Formula  Symmetry  Theory  Result
LiCeOsSi2  P4/nmm  DFT-r2SCAN  volume of the unit cell 180.3 Å³; number of formula units Z 2; volume per atom 18.03 Å³
PO2Cl3  P2_1  r2SCAN+D4  volume of the unit cell 254.6 Å³; number of formula units Z 2
Mg4Ni2U2O11  P4/mmm  r2SCAN+U  volume of the unit cell 236.5 Å³; number of atoms in the cell 19; volume per atom 12.45 Å³
mercury telluride Hg3Te2  P-3m1  DFT-r2SCAN  volume of the unit cell 669.2 Å³; number of formula units Z 4; volume per atom 33.46 Å³
Sc-Al compound Sc4Al3  P6/mmm  DFT (LDA)  volume of the unit cell (7 atoms) 133.4 Å³
MoO3·H2O  P2_1  DFT-r2SCAN  volume of the unit cell 145.9 Å³; number of formula units Z 2; volume per atom 10.42 Å³
Ag  Im-3m  r2SCAN+rVV10  volume of the unit cell (2 atoms) 34.14 Å³
WMoGeSi3  P4mm  PET-MAD-S 1.6 (machine-learned potential)  volume of the unit cell 82.37 Å³; number of formula units Z 1; volume per atom 13.73 Å³
tin germanide SnGe4  R3m  SCAN  volume of the unit cell (hexagonal axes) 759.6 Å³; number of formula units Z 6
InAlB2Sb4  Pmm2  PET-OMat-S (machine-learned potential)  volume of the unit cell 202.2 Å³; number of formula units Z 1
CuAu-ordered GaAlN2  P-4m2  WC  volume of the unit cell (4 atoms) 44.19 Å³
Co3InSnS2  R-3m  PET-OMat-S (machine-learned potential)  volume of the unit cell (hexagonal axes, Z = 3) 330.4 Å³